| Compound | Space group | Functional | Result |
|---|---|---|---|
| orthorhombic Al3CuSc2 | Pmm2 | r²SCAN | interband ε2 (3 eV) 12; interband ε2 (5 eV) 11 |
| monoclinic IrLa6S5 | C2/m | r²SCAN+rVV10 | interband ε2 (3 eV) 7.6; interband ε2 (5 eV) 5.5 |
| rhombohedral Sc8NSe3S3 | R-3m | r²SCAN | interband ε2 (0.5 eV) 58; interband ε2 (0.75 eV) 46; interband ε2 (1 eV) 31; interband ε2 (1.25 eV) 22; interband ε2 (1.5 eV) 15; interband ε2 (2 eV) 9.7 |
| monoclinic Bi3Au2 | P2_1/m | r²SCAN+rVV10 | interband ε2 (3 eV) 11; interband ε2 (5 eV) 5.1 |
| orthorhombic NiSr4 | Cmce | r²SCAN+rVV10 | interband ε2 (0.5 eV) 67; interband ε2 (0.75 eV) 46; interband ε2 (1 eV) 28; interband ε2 (1.25 eV) 21; interband ε2 (1.5 eV) 14; interband ε2 (2 eV) 8.4 |
| rhombohedral Zn16RhY2 | R3m | r²SCAN | interband ε2 (0.5 eV) 133; interband ε2 (0.75 eV) 71; interband ε2 (1 eV) 49; interband ε2 (1.25 eV) 33; interband ε2 (1.5 eV) 25; interband ε2 (2 eV) 18 |
| orthorhombic GaRuV2 | Immm | r²SCAN | interband ε2 (3 eV) 22; interband ε2 (5 eV) 11 |
| orthorhombic MoVNbTa | Imm2 | r²SCAN | interband ε2 (0.5 eV) 86; interband ε2 (0.75 eV) 65; interband ε2 (1 eV) 49; interband ε2 (1.25 eV) 38; interband ε2 (1.5 eV) 28; interband ε2 (2 eV) 24 |
| orthorhombic InNiMg3 | Pmma | r²SCAN | interband ε2 (3 eV) 11; interband ε2 (5 eV) 2.3 |
| trigonal Ga2Ni4Ti3 | P-3m1 | r²SCAN | interband ε2 (0.5 eV) 86; interband ε2 (0.75 eV) 49; interband ε2 (1 eV) 32; interband ε2 (1.25 eV) 27; interband ε2 (1.5 eV) 26; interband ε2 (2 eV) 17 |
| Pt7Al3 | C2/m | r²SCAN | interband ε2 (3 eV) 14; interband ε2 (5 eV) 6.7 |
| hexagonal Au3Co2Zr3 | P-62m | r²SCAN | interband ε2 (0.5 eV) 70; interband ε2 (0.75 eV) 42; interband ε2 (1 eV) 36; interband ε2 (1.25 eV) 34; interband ε2 (1.5 eV) 30; interband ε2 (2 eV) 21 |